Computed values

La2ReO5 (No. 87) | hybrid DFT (HSE06) | volume of the conventional unit cell 478.7 Å³ | number of atoms in the cell 32